DFT results

Within PBEsol+D3(BJ), hexagonal Cs3IBr2 [P-6m2, #187] is found to have a cell volume of 277.2 Å³ and a number of formula units Z of 1.
Within r²SCAN+rVV10, monoclinic Cs2TiI4Cl2 [C2/m, #12] is found to have a unit cell volume of 673.2 Å³, a number of formula units Z of 2 and a volume per atom of 37.40 Å³.
1T-SnSe2 was studied in PBE+D3(BJ), where its unit cell volume equals 76.75 Å³, its number of formula units Z equals 1 and its volume per atom equals 25.58 Å³.
Within DFT-PBEsol, orthorhombic Cd2SnMgO4 [Imm2, #44] is found to have a volume of the unit cell (16 atoms) of 265.2 Å³ and a volume per atom of 16.57 Å³.
Within DFT-HSE06, tetragonal La2CdO2 [I4/mmm, #139] is found to have a conventional cell volume (10 atoms) of 230.1 Å³.
Within DFT-PBEsol, tetragonal TaCo3 [I4/mmm, #139] is found to have a unit cell volume of 185.8 Å³ and a number of formula units Z of 4.
Within EAM (force field), TiTa [Pmmn] is found to have a unit cell volume of 143.3 Å³, a number of formula units Z of 4 and a volume per atom of 17.92 Å³.
Within PET-OMat-S (machine-learned potential), vacancy-ordered double perovskite Cs2SnCl6 is found to have a unit cell volume of 1244 Å³ and a number of atoms in the cell of 36.